Simulation summary

formula, symmetry, functional, result
rock-salt ScS, Fm-3m, RPBE, unit cell volume (8 atoms) 146.4 Å³
Al2CrS4, P-1, PBEsol, volume of the unit cell 118.6 Å³; number of atoms in the cell 7; volume per atom 16.95 Å³
N2O6Pd, P21/c, rVV10, cell volume (18 atoms) 221.4 Å³; volume per atom 12.30 Å³
AlGaInN3, P3m1, PBE, unit cell volume (Z = 1) 76.53 Å³
FeSc, I4/mcm, PBEsol, unit cell volume 507.2 Å³; number of atoms in the cell 32
InI, Cmcm, r2SCAN, volume of the conventional unit cell 302.9 Å³; number of atoms in the cell 8
Ba2O9Sn3Sr, P-3m1, MACE-MPA-0 (machine-learned potential), cell volume V (15 atoms) 215.9 Å³
Cs2K3NaO2Te, P-4m2, MACE-MPA-0 (machine-learned potential), cell volume 324.7 Å³; number of formula units Z 1; volume per atom 36.08 Å³
InAl2P3, Pmn21, PET-OMAD-S (machine-learned potential), unit cell volume (Z = 2) 263.5 Å³; volume per atom 21.96 Å³
NbS8W3, Pmm2, PBE+D3(BJ), volume of the unit cell (Z = 1) 211.5 Å³; volume per atom 17.62 Å³
AlBiHK, P3m1, PBEsol, unit cell volume (Z = 1) 103.4 Å³; volume per atom 25.86 Å³
InF3 (indium fluoride), Pm-3m, r2SCAN, unit cell volume (4 atoms) 71.18 Å³